DFT results

At the WC level, tetragonal MgZnRh₂N₂ (P4/mmm, No. 123) shows a cell volume of 71.60 Å³ and a number of formula units Z of 1.

At the DFT-PBEsol level, trigonal NbGaC₂ (P-3m1, No. 164) shows a cell volume of 102.7 Å³ and a number of formula units Z of 2.

According to DFT-PBEsol, tetragonal In₂Ga₃AlP₆ (P-4m2, No. 115) has a cell volume (12 atoms) of 262.1 Å³.

According to DFT-PBE, B2 ZrCu has a cell volume of 34.87 Å³, a number of formula units Z of 1 and a volume per atom of 17.43 Å³.

At the PBE+U level, orthorhombic Ca₂MnNiO₅ (Ima2, No. 46) shows a cell volume of 438.8 Å³, a number of atoms in the cell of 36 and a volume per atom of 12.19 Å³.

At the MACE-MPA-0 (machine-learned potential) level, tetragonal Pb₂InTaO₆ (P4/mmm, No. 123) shows a cell volume of 143.1 Å³ and a number of atoms in the cell of 10.

According to DFT-r2SCAN, tetragonal TaNbP₂ (P4/mmm, No. 123) has a cell volume of 64.56 Å³, a number of formula units Z of 1 and a volume per atom of 16.14 Å³.

According to PET-OMAD-S (machine-learned potential), monoclinic Pt₄Ag (C2/m, No. 12) has a cell volume (Z = 2) of 152.7 Å³ and a volume per atom of 15.27 Å³.

At the HISS level, tetragonal Mn₂Fe₂N (P4/mmm, No. 123) shows a cell volume (5 atoms) of 63.09 Å³.

According to DFT-r2SCAN, cubic InB₃N₄ (P-43m, No. 215) has a cell volume (Z = 1) of 64.56 Å³.

According to DFT-PBEsol, monoclinic Y₂IrSi₂ (C2/m, No. 12) has a cell volume (20 atoms) of 382.0 Å³ and a volume per atom of 19.10 Å³.

According to PET-OMat-S (machine-learned potential), KRhTe2 (R-3m) has a cell volume (hexagonal axes, 12 atoms) of 345.9 Å³ and a volume per atom of 28.82 Å³.

At the rSCAN level, cubic ZnPd₂Ag (Fm-3m, No. 225) shows a cell volume of 241.3 Å³ and a number of formula units Z of 4.

At the PET-OMat-S (machine-learned potential) level, trigonal Mn₄TaNbO₉ (P3c1, No. 158) shows a cell volume of 366.3 Å³, a number of formula units Z of 2 and a volume per atom of 12.21 Å³.

According to SOGGA, hexagonal TiCr₆Ge₆ (P6/mmm, No. 191) has a cell volume of 171.8 Å³ and a number of formula units Z of 1.

According to RPBE, matlockite-type PbBrF (remark: it relaxed far from the starting structure) has a cell volume of 180.9 Å³ and a number of formula units Z of 2.

According to MACE-MPA-0 (machine-learned potential), hexagonal BaSrH₃NO₆ (P-6, No. 174) has a cell volume (12 atoms) of 153.9 Å³.

According to rMS-RPBEl, tetragonal ScPt₂Zn (P4/mmm, No. 123) has a cell volume of 63.69 Å³ and a number of formula units Z of 1.

According to PET-MAD-S 1.6 (machine-learned potential), monoclinic Nb₄AsP₃ (Cm, No. 8) has a cell volume of 262.0 Å³, a number of formula units Z of 2 and a volume per atom of 16.38 Å³.

At the r²SCAN+rVV10 level, monoclinic Na₂NpSe₃ (C2/m, No. 12) shows a cell volume (24 atoms) of 615.4 Å³.

According to r²SCAN+U, triclinic Mn₂RuSbO₆ (P1, No. 1) has a cell volume (Z = 1) of 116.4 Å³ and a volume per atom of 11.64 Å³.

According to r²SCAN+D4, tetragonal LaSBr (P4/nmm, No. 129) has a cell volume (Z = 2) of 175.1 Å³ and a volume per atom of 29.18 Å³.

According to DFT-r2SCAN, Sr2Pd3Ag (P63/mmc) has a cell volume of 252.7 Å³ and a number of formula units Z of 2.

According to DFT-r2SCAN, tetragonal LaPtGe (I4₁md, No. 109) has a cell volume (12 atoms) of 276.7 Å³.

According to DFT-PBE, cubic ScTi₃N₄ (Pm-3m, No. 221) has a cell volume of 80.11 Å³, a number of atoms in the cell of 8 and a volume per atom of 10.01 Å³.

At the MACE-MPA-0 (machine-learned potential) level, orthorhombic ZnGa₂O₄ (Imma, No. 74) shows a cell volume (28 atoms) of 300.3 Å³ and a volume per atom of 10.73 Å³.

According to HSE06+D3, InAl2N3 (Cmc21) has a cell volume (24 atoms) of 276.7 Å³ and a volume per atom of 11.53 Å³.

At the r²SCAN+U+rVV10 level, monoclinic MnInCl₆ (C2, No. 5) shows a cell volume (16 atoms) of 395.2 Å³.

At the PET-OMat-S+D3(BJ) (machine-learned potential) level, rhombohedral Sc₂SbAsO₆ (R3m, No. 160) shows a cell volume (hexagonal axes) of 440.4 Å³, a number of atoms in the cell of 30 and a volume per atom of 14.68 Å³.

According to HSEsol, aragonite CaCO₃ has a cell volume (20 atoms) of 219.2 Å³.

At the DFT-PBEsol level, ZrS2 (P21/c) shows a cell volume (12 atoms) of 238.4 Å³.

According to r²SCAN+D4, triclinic C₅H₄N₂O₃Se₂ (P-1, No. 2) has a cell volume of 375.6 Å³, a number of formula units Z of 2 and a volume per atom of 11.74 Å³.